Within DFT (r2SCAN), Sc3Co2ZnIn3 [P-6] is found to have a magnetization M of 0.09 μB per atom.

Within DFT (r2SCAN), Nb3V3Sb2 [Pmm2] is found to have a real part of the dielectric function at 633 nm of 0.53 and an imaginary part of the dielectric function at 633 nm of 32.

Within r2SCAN+rVV10 shifted to the HSE06 gap, Sr$_{2}$InAlSe$_{5}$ [Cmc2$_{1}$] is found to have a n(0) of 2.50, an ion-clamped dielectric constant of 6.24, a RI at 589 nm of 2.73, a static electronic birefringence of 0.052, a birefringence value (Δn) at λ = 589 nm of 0.070 and a direct optical absorption onset E$_{onset}$ at 1 μm⁻¹ of 2.30 eV.

Within r2SCAN+rVV10, La$_{6}$PdTe$_{2}$ [P$\bar{6}$2m] is found to have a density of 7.11 g/cm^3.

Within r2SCAN+rVV10, EuAg2Te2 [P-3m1] is found to have a m(Eu) of 6.91 Bohr magnetons.

Ba$_{2}$ZnIn$_{4}$Ge$_{3}$ [P$\bar{4}$m2] was studied in DFT (r2SCAN) (remark: metallic, and in good metals electrons carry most of the heat), where its B/G ratio equals 2.77, its compressional wave velocity equals 3.29 km/s, its transverse sound velocity equals 1.63 km/s, its Debye-averaged speed of sound equals 1.82 km/s, its Debye temp. equals 182 K and its minimum lattice thermal conductivity κ$_{min}$ equals 0.41 W m⁻¹ K⁻¹.

Within DFT (r2SCAN), Mg$_{6}$AuSn$_{2}$ [Immm] is found to have a real part of the dielectric function at 633 nm of 4.6 and an imaginary part of the dielectric function at 633 nm of 7.6.

La$_{4}$SbAsTe$_{2}$ [P2/m] was studied in r2SCAN+rVV10, where its bare Drude plasma energy equals 3.45 eV, its minimum unscreened ħω_p over polarizations equals 3.30 eV, its lowest plasmon energy equals 1.30 eV, its energy width of the transparent range above the plasmon equals 0.24 eV, its α$_{s}$ (opaque sample) equals 63 % and its T$_{lum}$ (film thickness 10 nm) equals 55 %.

KNaPa$_{2}$O$_{6}$ [R3] was studied in DFT (r2SCAN), where its electron density-of-states effective mass equals 8.6 mₑ, its effective DOS N$_{c}$ (T = 300 K) equals 6.3e+20 cm⁻³, its CB1–CB2 separation equals 0.08 eV, its hole effective mass m$_{p}$* equals 1.8 mₑ, its m$_{dh}$* equals 2.4 mₑ and its effective density of states for holes at T = 300 K equals 9.6e+19 cm⁻³.

Within r2SCAN shifted to the HSE06 gap, Na$_{2}$MnSe$_{2}$S [C2/m] is found to have a calculated absorption onset energy minus bandgap of 0.23 eV, a direct optical absorption onset E$_{onset}$ at 10 μm⁻¹ of 1.35 eV, a linear absorption coefficient (direct transitions, 589 nm) of 27 per μm and a theoretical maximum power conversion efficiency of a 0.5 μm thick solar cell from direct absorption of 24.2 %.

HfNiRhAu [Pmmm] was studied in DFT (r2SCAN), where its Au 5d orbital occupancy per atom equals 9.5 and its barycentre of the filled part of the Au 5d band referenced to the Fermi energy equals -6.12 eV.

Within DFT (r2SCAN), Cr4MnGa [C2/m] is found to have a max. atomic-sphere spin moment m$_{s}$ of 3.41 Bohr magnetons.

Within r2SCAN+U, Mn$_{2}$Ti$_{3}$V(PO$_{4}$)$_{6}$ [P1] is found to have a stiffness coefficient c$_{44}$ of 63.1 GPa, a stiffness coefficient c$_{55}$ of 59.5 GPa, a stiffness coefficient c$_{66}$ of 57.0 GPa, a stiffness coefficient c$_{14}$ of 2.4 GPa, a stiffness coefficient c$_{15}$ of -6.5 GPa and a stiffness coefficient c$_{16}$ of 2.4 GPa.

NH$_{4}$MnPO$_{4}$·H$_{2}$O [Pnma] was studied in r2SCAN+U+rVV10 shifted to the HSE06 gap, where its n(0) equals 1.60, its ion-clamped dielectric constant equals 2.57, its RI at 589 nm equals 1.62, its static electronic birefringence equals 0.025, its birefringence value (Δn) at λ = 589 nm equals 0.026 and its Abbe's number equals 69.

Within DFT (r2SCAN), GaAl$_{3}$P$_{2}$Bi$_{2}$ [R3m] (-0.75% biaxial strain in the (0001) plane) is found to have a softest optical mode frequency at q = 0 (negative if unstable) of 30.59 cm⁻¹.

Within r2SCAN+rVV10, the BaMn$_{2}$Bi$_{2}$(101) surface [I4/mmm] (terminated by Bi over Mn) is found to have a vertical relaxation of surface bismuth (negative towards the centre of the slab) of 0.09 Å.